r²SCAN+D4 gives HfTi2S6 [No. 12] a mass density of 4.18 g/cm^3 and an E_compound − E_competing phases of 14 meV/atom.